Calculated properties

* Ba2MgB6O12 [R-3], Si on B's site: r2SCAN with HSE06 band edges ZPL for capture of a valence-band hole (initial charge state -1) 4.02 eV, relaxation energy for hole capture in charge state -1 1.91 eV, average phonon energy for hole capture in charge state -1 77 meV, lower bound on the Huang–Rhys factor S for hole capture in charge state -1 24.8, classical barrier for nonradiative hole capture in charge state -1 0.58 eV, Eem (radiative h⁺ capture, initial charge -1) 2.11 eV
* triclinic NH₄Na₂Tl₃Be₂InAlF₁₄ [P1]: the Bethe-Salpeter equation (on r2SCAN's bands, from G0W0's gap) theoretical excitation energy of the lowest bright exciton (using the G0W0 quasiparticle gap) 5.59 eV
* CsNaHg2F8 [P-1]: DFT-r2SCAN mean net atomic charge of Cs from Bader analysis 0.95 e, mean net atomic charge of Na from Bader analysis 0.92 e, mean net atomic charge of Hg from Bader analysis 1.59 e, mean net atomic charge of F from Bader analysis -0.63 e
* CdZn2BiSb [P-3m1], 2 + 2 superlattice: SevenNet-0 (machine-learned potential) formation energy per atom 0.0 eV per atom
* monoclinic Hf₂TeS₆ [C2/m]: r2SCAN+rVV10 bulk elastic modulus 35 GPa
* tetragonal Na₂ZnO₂ [I4/mmm]: DFT-PBEsol lowest optical phonon frequency at Γ (imaginary shown as negative) 114.9 cm^-1, mean clamped-ion dielectric constant 3.286, κl,avg (300 K) 4.688 W m-1 K-1, in-plane (⊥ c) lattice thermal conductivity at 300 K 4.378 W m-1 K-1, c-axis lattice thermal conductivity at 300 K 5.306 W m-1 K-1, lattice thermal conductivity (κxx + κyy + κzz)/3 at 300 K with one isotope per element 4.770 W m-1 K-1
* In₀.₇₅Al₀.₂₅As/InAs₀.₅P₀.₅, strained to In₀.₇₅Ga₀.₂₅As (001): HSE06 + spin-orbit coupling CBO (InAs₀.₅P₀.₅ relative to In₀.₇₅Al₀.₂₅As) -0.102 eV, VBO (In₀.₇₅Al₀.₂₅As relative to InAs₀.₅P₀.₅) 0.065 eV, theoretical Eg(In₀.₇₅Al₀.₂₅As) 0.853 eV, theoretical Eg(InAs₀.₅P₀.₅) 0.816 eV
* triclinic CuZn₃InS₅ [P1], Ga_In center (site 1 of 2), 1-in-4 replacement: PET-OMat-S (machine-learned potential) ΔE_sub -0.3 eV